DFT results

| formula | symmetry | system | theory | result |
|---|---|---|---|---|
| trigonal barium metatantalate | P-31m, #162 | holes | r2SCAN+SOC | (PF/τ)_max (300 K) 8.8 ×10¹⁰ W/(m K² s); (PF/τ)_max (600 K) 23 ×10¹⁰ W/(m K² s); (PF/τ)_max (900 K) 32 ×10¹⁰ W/(m K² s) |
| rhombohedral Ba3PbNiCrRe2O12 | R3m, #160 | - | r2SCAN | formation energy -2.2 eV atom⁻¹ |
| monoclinic HfTi2O6 | C2/m, #12 | - | r2SCAN | formation energy -3.4 eV atom⁻¹ |
| triclinic AgPdF6 | P-1, #2 | - | r2SCAN | formation energy -1.4 eV atom⁻¹ |
| Na2BaNpF8 | I-4m2 | - | r2SCAN+U | magnetic moment on the neptunium atom 2.65 μ_B |
| orthorhombic Fr2Se3 | Cmc2_1, #36 | - | rMS-RPBEl | computed band gap 1.3 eV |
| hexagonal HfFe6Sn6 | P6/mmm, #191 | - | r2SCAN | B0 114 GPa |
| K2SCl6 | Fm-3m | neutral Cl-on-S antisite, 36-atom cell | r2SCAN | net spin magnetization integrated over the cell 0.999 μ_B; highest spin moment of any atom 0.301 μ_B |
| tetragonal Zr2CrNiIr2Al2 | P-4m2, #115 | - | r2SCAN | R at λ = 450 nm 46 %; R at λ = 550 nm 47 %; R at λ = 633 nm 50 %; R at λ = 650 nm 50 % |
| trigonal MgCdTe2 | P3m1, #156 | - | r2SCAN | ordinary refractive index 2.729; refractive index nc (E ∥ c) 2.874 |
| alpha-Cu3V2O8 | P-1 | at 600 K | r2SCAN | v_median of heat carriers along the axis of smallest κ 1.1 km/s; median relaxation time of heat-carrying phonons along the lowest-κ direction 1.4 ps |
| rhombohedral Hf3NbC4(01-18) | R-3m, #166 | - | r2SCAN | work function φ 3.7 eV |